Simulation summary

CuV<sub>2</sub>O<sub>6</sub> (space group P-1), -0.5% uniaxial strain along [001]
functional: DFT (PBEsol)
calculated band-gap energy: 0.53 eV

BaGa<sub>2</sub>SiS<sub>6</sub> (space group P1), hole carriers
functional: HSE06 + SOC
Seebeck coefficient (1e+18 cm⁻³ doping, 900 K): 799 μV/K
Seebeck coefficient (1e+19 cm⁻³ doping, 900 K): 600 μV/K
Seebeck coefficient (1e+20 cm⁻³ doping, 900 K): 402 μV/K
Seebeck coefficient (1e+21 cm⁻³ doping, 900 K): 204 μV/K

SnTiSiGeO7 (space group P1), on the lattice of SnHfSiGeO7
functional: DFT (r2SCAN)
frequency of the lowest Γ-point optical mode (negative values denote imaginary frequencies): 78.72 cm⁻¹

Zr<sub>4</sub>O<sub>4</sub>TeS<sub>3</sub> (space group I4mm)
functional: rev-vdW-DF2
calculated band-gap energy: 0.95 eV